tetragonal CoYSi (space group P4/nmm), (100) slab, 5.9 Å slab / PBEsol / surface energy: 1.76 J m⁻²
monoclinic BiAlK (space group C2/c) / r2SCAN / volume per atom: 35.1 Å³ per atom
monoclinic MgZr4 (space group C2/m) / r2SCAN / ΔEf: 0.06 eV per atom
orthorhombic RhP2 (space group Pnnm) / r2SCAN / imaginary dielectric function ε2 (interband only) at 0.5 eV: 0.84 / imaginary dielectric function ε2 (interband only) at 0.75 eV: 0.93 / imaginary dielectric function ε2 (interband only) at 1 eV: 2.4 / imaginary dielectric function ε2 (interband only) at 1.25 eV: 4.3 / imaginary dielectric function ε2 (interband only) at 1.5 eV: 6.8 / imaginary dielectric function ε2 (interband only) at 2 eV: 12
monoclinic C6H10GdN3O11P2 (space group C2/c) / r²SCAN+rVV10 / width of the fully spin-polarized energy window below the VBM: 0.03 eV / E_CBM(opposite spin) − E_CBM: 0.01 eV
MnRh4Sn2 (space group R-3m) / r2SCAN / N(EF) including spin-orbit coupling: 0.36 per eV per atom
orthorhombic ordered Mg0.25Cd0.25Zn0.5Se (space group Amm2) / PBEsol / frequency of the lowest Γ-point optical mode (negative values denote imaginary frequencies): 41.53 cm^-1
ThCr2Si2-type Ni2LaAs2, -1.5% equibiaxial strain in (001) / PBEsol / frequency of the lowest Γ-point optical mode (negative values denote imaginary frequencies): 31.65 cm^-1
Ag(111) on WO3(−101) (monoclinic tungsten trioxide structure) / r²SCAN+rVV10 with HSE06 band edges / ΦBn: 0.05 eV
NaZnHP2O7 (space group P-1) / r2SCAN / frequency of the highest phonon mode: 2337 cm^-1 / highest zone-center longitudinal optical phonon frequency: 2337 cm^-1 / mean vibrational frequency: 559 cm^-1 / Debye temperature ΘD based on the mean phonon frequency ⟨ω⟩: 1073 K / width of the largest phonon bandgap: 779 cm^-1 / zero-point vibrational energy (ZPVE): 104.0 meV atom⁻¹
orthorhombic ordered In0.2Ga0.8P0.4As0.6 (space group Imm2), uniaxial [010] strain of -3% / HSE06 / a-axis length: 4.003 angstrom / unit cell dimension b: 19.49 angstrom / c: 5.734 angstrom / density ρ: 5.051 g/cc / average nearest-neighbor distance: 2.401 angstrom / min. As–1NN distance: 2.422 angstrom
monoclinic ScGe2SbTe5 (space group Cm) / r2SCAN / electron band mass: 0.15 mₑ
tetragonal Sn3GaAu4La2 (space group P-4m2) / r2SCAN / electric field gradient Vzz at La: 4.19 ×10²¹ V/m² / ηQ(La): 0.36 / La quadrupolar coupling constant CQ (absolute value): 20.9 MHz / highest NQR transition frequency for La: 4.41 MHz / electric field gradient Vzz at Ga: -5.37 ×10²¹ V/m² / ηQ(Ga): 0.00
orthorhombic AlNOF4 (space group Pbcm) / r²SCAN+rVV10 / ΔEf: -2.48 eV per atom
Ag3Hg2In3Te8 (space group P-4) / HSE06 + spin-orbit coupling / intrinsic S at T = 300 K (DOS scattering model): -793 μV K⁻¹ / intrinsic S at T = 600 K (DOS scattering model): -389 μV K⁻¹ / intrinsic S at T = 900 K (DOS scattering model): -256 μV K⁻¹
tetragonal CuRu4Nb3 (space group I4/mmm) / PBEsol / K0: 252 GPa
monoclinic MoDy2O6 (space group C2/c) / r2SCAN / ⟨q_Bader⟩(Dy): 2.24 e / ⟨q_Bader⟩(Mo): 2.81 e / ⟨q_Bader⟩(O): -1.21 e
beta1-AlCu3 (space group Fm-3m), substitutional Mg impurity at the Al site, 1 in every 8 substituted / r2SCAN / a-axis length: 5.798 angstrom / mean distance between the dopant and its 8 nearest neighbours: 2.569 angstrom / change in average atomic volume: 0.826 %
type-II clathrate Ge (space group Fd-3m) / r²SCAN with HSE06 band edges / p-type limit of EF − EV: -0.22 eV / n-type Fermi-level limit below the conduction band edge: -1.01 eV
orthorhombic InSbS3 (space group Pnma), substitutional Te impurity at the Sb site / HSE06 (remark: further charges may be stable) / ε(+1/-1) − Ev: 1.48 eV / Ec − ε(+1/-1): 0.67 eV
monoclinic CrYCl6 (space group C2) / r²SCAN + spin-orbit coupling / m_orb(Cr) for M ∥ b: -0.017 μB
MnIr3 (space group Pmmm) / r2SCAN / N(EF) including spin-orbit coupling: 0.73 per eV per atom / cohesive energy Ec including the spin-orbit interaction: 5.81 eV per atom
trigonal IrPtRbO6 (space group P312) / r2SCAN / effective mass of electrons in the (001) plane: 0.86 mₑ / electron effective mass along the c axis: 22 mₑ
monoclinic AcNO5H2 (space group P21) / r²SCAN+rVV10 / E_hull: 0.0 meV atom⁻¹ / cohesion energy: 4.75 eV per atom / density ρ: 5.31 g/cc / SOC-corrected formation energy: -1.688 eV per atom
tetragonal LiCaCdBF8 (space group I-4m2), ion: Mn2+, site: Cd / r²SCAN+U, scaled to measurement / Eem(Mn²⁺) from r²SCAN+U: 2.41 eV
tetragonal CuPdLa2 (space group P4/mmm) / optB88-vdW / Debye temperature from elastic constants: 169.5 K
trigonal Ca2MgC3O9 (space group P31c) / r2SCAN / electric field gradient Vzz at Mg: -0.103 ×10²¹ V/m² / ηQ(Mg): 0.00 / Mg quadrupolar coupling constant CQ (absolute value): 0.498 MHz / highest NQR transition frequency for Mg: 0.149 MHz
alpha-NaMnO2 (space group C2/m), at 300 K / r²SCAN+U / frequency ω at which the normalized cumulative κL reaches 50%: 155 cm^-1 / frequency ω at which the normalized cumulative κL reaches 90%: 338 cm^-1
YMoO3 (space group Pnma), temperature: 300 / Boltzmann equation in r²SCAN+U / average frequency-normalised phonon broadening at 300 K at the r2SCAN+U level: 6.5 % / relative contribution of phonon coherences to the lattice thermal conductivity at 300 K (BTE, r2SCAN+U): 29.00 %
orthorhombic PbTlLiO4 (space group Imma) / r2SCAN / electric field gradient Vzz at Li: 0.045 ×10²¹ V/m² / ηQ(Li): 0.79 / Li quadrupolar coupling constant CQ (absolute value): 0.044 MHz / highest NQR transition frequency for Li: 0.024 MHz / electric field gradient Vzz at Tl: 11.5 ×10²¹ V/m² / ηQ(Tl): 0.92
cubic C (space group Fd-3m), complex of a substitutional N dopant and a monovacancy / HSE06 (remark: shallow levels aren't counted) / maximum stable defect charge q: 1 e / most negative thermodynamically stable charge state: -2 e
orthorhombic Ta2Ba2O7 (space group Cmcm) / HSE06 / ΔEf: -3.12 eV per atom